DFT results

## Cr$_{3}$AlB$_{4}$ (space group Pmmm)
r²SCAN results
mean linear expansion coefficient α at 1000 K: 8.8 ×10⁻⁶ K⁻¹
mean linear expansion coefficient α at 1300 K: 8.8 ×10⁻⁶ K⁻¹